Simulation summary

Calculations on CsMo2O8Y in P2/c, monoclinic with r2SCAN+rVV10 yield a formation energy of -2.68 eV/atom.
Calculations on La4P6Rh7 in Im-3m, cubic with r2SCAN yield a mean Bader basin volume (La) of 18.6 Å³, a mean Bader basin volume (Rh) of 17.2 Å³ and a mean Bader basin volume (P) of 17.9 Å³.
With r2SCAN, we obtain for C3PZr4 in P6_3/mmc, hexagonal a nearest neighbours (Zr–C) of 2.30 Å and a nearest neighbours (Zr–P) of 2.67 Å.
With r2SCAN, we obtain for FeMnTaTi in F-43m, cubic a plasma frequency of 3.52 eV, a rms Fermi velocity of 5.20 ×10⁵ m/s and a resistivity times mean free path of 22.0 ×10⁻¹⁶ Ω m².
With r2SCAN+rVV10, we obtain for Cu(111)/ZnO(10−10) (remark: this method failed a lab check: a work of adhesion's change between two substrates) a work of separation of 1.60 J/m², a work of adhesion (at most twice the metal's surface energy) of 1.60 J/m² and a contact angle of 98 degrees.
With r2SCAN+rVV10, we obtain for BeSiS3 in I-42d a volume of 17.9 Å³/atom.
With r2SCAN, we obtain for La3SiO2N3 in Fmm2 a volume of 14.3 Å³/atom.
Calculations on Bi2Pd4Pt in C2/m, monoclinic with r2SCAN yield a resistivity times mean free path along worst axis of 29.0 ×10⁻¹⁶ Ω m².
With r2SCAN with HSE06 band edges, we obtain for interstitial Cu in ilmenite-type CuVO3 in R-3 an emission width at 300 K (hole capture at charge 0) of 0.27 eV.
Calculations on AuSn2SrZn in I-4m2, tetragonal with r2SCAN yield a mean Bader charge (Sr) of 1.42 e, a mean Bader charge (Au) of -0.94 e, a mean Bader charge (Zn) of 0.07 e and a mean Bader charge (Sn) of -0.27 e.
Calculations on the (101) Al2GeSe surface in I-42d, tetragonal (outermost layer a half layer of Al, subsurface Se, from the bulk band edges) with HSE06 yield a surface electron affinity of 3.52 eV.
With HSE06, we obtain for the (101) surface of sarcopside-type Ni3(PO4)2 in P21/c (ending in 2 O over P, from the bulk band edges) a surface electron affinity of 4.04 eV.
With r2SCAN+rVV10, we obtain for spinel Ho2MgSe4 (at 300 K) a lattice thermal conductivity of 5.2 W/(m K), an isotopically pure lattice thermal conductivity of 5.2 W/(m K), a lattice thermal conductivity in 100 nm grains of 2.5 W/(m K), a lattice thermal diffusivity of 3.6 mm²/s, an isochoric heat capacity of 1.45 MJ/(m³ K) and a heat capacity weighted anharmonic linewidth percent of frequency of 1.3.
Calculations on Ac2Ag3Al5 in P4mm, tetragonal with PBEsol yield a theoretical band gap of 0.00 eV.
Calculations on a-Ge46As19Se35 (at.%) with r2SCAN with HSE06's shift (remark: a learned potential made the glass; this method failed a lab check: Tauc gap, between like materials) yield a theoretical Tauc gap of 0.631 eV.
Calculations on monoclinic Cu2SiSe3(010) grown on tetragonal AlInP2(112) [zincblende (110)] with r2SCAN+rVV10 with HSE06 band edges yield a valence offset (film less substrate) of 0.733 eV and a conduction offset (film less substrate) of -0.0405 eV.